DFT results

compound; space group; method; result
SrCu2GeSi; I4mm; r²SCAN; "imaginary part of the interband dielectric function at 0.5 eV 23; imaginary part of the interband dielectric function at 0.75 eV 16; imaginary part of the interband dielectric function at 1 eV 11; imaginary part of the interband dielectric function at 1.25 eV 8.8; imaginary part of the interband dielectric function at 1.5 eV 7.6; imaginary part of the interband dielectric function at 2 eV 7.6"
LaSnSe; P4/nmm; r2SCAN+rVV10; "imaginary part of the interband dielectric function at 3 eV 8.0; imaginary part of the interband dielectric function at 5 eV 6.8"
CoIr3; R-3m; r²SCAN; "imaginary part of the interband dielectric function at 3 eV 19; imaginary part of the interband dielectric function at 5 eV 7.0"
MnNiRhGe; I-4m2; r²SCAN; "imaginary part of the interband dielectric function at 0.5 eV 33; imaginary part of the interband dielectric function at 0.75 eV 20; imaginary part of the interband dielectric function at 1 eV 15; imaginary part of the interband dielectric function at 1.25 eV 18; imaginary part of the interband dielectric function at 1.5 eV 19; imaginary part of the interband dielectric function at 2 eV 17"
Ca2Pd6SiP; Pmmn; r²SCAN; "imaginary part of the interband dielectric function at 0.5 eV 64; imaginary part of the interband dielectric function at 0.75 eV 28; imaginary part of the interband dielectric function at 1 eV 20; imaginary part of the interband dielectric function at 1.25 eV 19; imaginary part of the interband dielectric function at 1.5 eV 18; imaginary part of the interband dielectric function at 2 eV 13"
Cu2Au2Ga; Cmc21; r²SCAN; "imaginary part of the interband dielectric function at 0.5 eV 113; imaginary part of the interband dielectric function at 0.75 eV 68; imaginary part of the interband dielectric function at 1 eV 41; imaginary part of the interband dielectric function at 1.25 eV 29; imaginary part of the interband dielectric function at 1.5 eV 24; imaginary part of the interband dielectric function at 2 eV 17"
Ag3Zn6Ga2; C2/m; r²SCAN; "imaginary part of the interband dielectric function at 0.5 eV 155; imaginary part of the interband dielectric function at 0.75 eV 114; imaginary part of the interband dielectric function at 1 eV 72; imaginary part of the interband dielectric function at 1.25 eV 52; imaginary part of the interband dielectric function at 1.5 eV 39; imaginary part of the interband dielectric function at 2 eV 24"
Ta2NbIr; Ama2; r²SCAN; "imaginary part of the interband dielectric function at 0.5 eV 84; imaginary part of the interband dielectric function at 0.75 eV 65; imaginary part of the interband dielectric function at 1 eV 58; imaginary part of the interband dielectric function at 1.25 eV 39; imaginary part of the interband dielectric function at 1.5 eV 41; imaginary part of the interband dielectric function at 2 eV 38"
Hf2Ti4TaNb2; P-1; r²SCAN; "imaginary part of the interband dielectric function at 0.5 eV 82; imaginary part of the interband dielectric function at 0.75 eV 56; imaginary part of the interband dielectric function at 1 eV 43; imaginary part of the interband dielectric function at 1.25 eV 38; imaginary part of the interband dielectric function at 1.5 eV 36; imaginary part of the interband dielectric function at 2 eV 30"
Na3Cd4F12; Im-3; r²SCAN; "imaginary part of the interband dielectric function at 0.5 eV 0.72; imaginary part of the interband dielectric function at 0.75 eV 0.23; imaginary part of the interband dielectric function at 1 eV 0.14; imaginary part of the interband dielectric function at 1.25 eV 0.30; imaginary part of the interband dielectric function at 1.5 eV 1.2; imaginary part of the interband dielectric function at 2 eV 0.45"
Sr2Pt3Si5; Ibam; r²SCAN; "imaginary part of the interband dielectric function at 0.5 eV 86; imaginary part of the interband dielectric function at 0.75 eV 49; imaginary part of the interband dielectric function at 1 eV 35; imaginary part of the interband dielectric function at 1.25 eV 25; imaginary part of the interband dielectric function at 1.5 eV 17; imaginary part of the interband dielectric function at 2 eV 14"
SrHgAl; Imm2; r²SCAN; "imaginary part of the interband dielectric function at 3 eV 12; imaginary part of the interband dielectric function at 5 eV 3.5"
MgCoSi2; Cmcm; r²SCAN; "imaginary part of the interband dielectric function at 3 eV 18; imaginary part of the interband dielectric function at 5 eV 11"
Mo3Rh3Pd2; Immm; r²SCAN; "imaginary part of the interband dielectric function at 3 eV 26; imaginary part of the interband dielectric function at 5 eV 7.9"
Ru2NbGe; I4/mmm; r²SCAN; "imaginary part of the interband dielectric function at 0.5 eV 6.0; imaginary part of the interband dielectric function at 0.75 eV 6.6; imaginary part of the interband dielectric function at 1 eV 7.9; imaginary part of the interband dielectric function at 1.25 eV 13; imaginary part of the interband dielectric function at 1.5 eV 16; imaginary part of the interband dielectric function at 2 eV 24"
MgIr2Al; Fm-3m; r²SCAN; "imaginary part of the interband dielectric function at 3 eV 13; imaginary part of the interband dielectric function at 5 eV 6.8"
Mg3Pd2Sn2; C2/m; r²SCAN; "imaginary part of the interband dielectric function at 0.5 eV 37; imaginary part of the interband dielectric function at 0.75 eV 29; imaginary part of the interband dielectric function at 1 eV 21; imaginary part of the interband dielectric function at 1.25 eV 22; imaginary part of the interband dielectric function at 1.5 eV 28; imaginary part of the interband dielectric function at 2 eV 23"
Hf3Pd2Zn4; C2/m; r²SCAN; "imaginary part of the interband dielectric function at 3 eV 11; imaginary part of the interband dielectric function at 5 eV 7.6"
Zr6RhPt; I4/mmm; r²SCAN; "imaginary part of the interband dielectric function at 0.5 eV 86; imaginary part of the interband dielectric function at 0.75 eV 71; imaginary part of the interband dielectric function at 1 eV 42; imaginary part of the interband dielectric function at 1.25 eV 38; imaginary part of the interband dielectric function at 1.5 eV 39; imaginary part of the interband dielectric function at 2 eV 24"
TaPdGe; Pnma; r²SCAN; "imaginary part of the interband dielectric function at 0.5 eV 50; imaginary part of the interband dielectric function at 0.75 eV 32; imaginary part of the interband dielectric function at 1 eV 23; imaginary part of the interband dielectric function at 1.25 eV 21; imaginary part of the interband dielectric function at 1.5 eV 25; imaginary part of the interband dielectric function at 2 eV 20"
CsPd2Hg; R-3m; r²SCAN; "imaginary part of the interband dielectric function at 0.5 eV 8.6; imaginary part of the interband dielectric function at 0.75 eV 4.2; imaginary part of the interband dielectric function at 1 eV 5.3; imaginary part of the interband dielectric function at 1.25 eV 6.3; imaginary part of the interband dielectric function at 1.5 eV 6.1; imaginary part of the interband dielectric function at 2 eV 6.9"
Zr6MoZn5; Cmmm; r²SCAN; "imaginary part of the interband dielectric function at 3 eV 21; imaginary part of the interband dielectric function at 5 eV 8.0"
NbNiRuZn; I-4m2; r²SCAN; "imaginary part of the interband dielectric function at 0.5 eV 33; imaginary part of the interband dielectric function at 0.75 eV 34; imaginary part of the interband dielectric function at 1 eV 26; imaginary part of the interband dielectric function at 1.25 eV 28; imaginary part of the interband dielectric function at 1.5 eV 31; imaginary part of the interband dielectric function at 2 eV 35"
AcCuGa6; P4/mmm; r²SCAN; "imaginary part of the interband dielectric function at 0.5 eV 130; imaginary part of the interband dielectric function at 0.75 eV 58; imaginary part of the interband dielectric function at 1 eV 37; imaginary part of the interband dielectric function at 1.25 eV 30; imaginary part of the interband dielectric function at 1.5 eV 25; imaginary part of the interband dielectric function at 2 eV 24"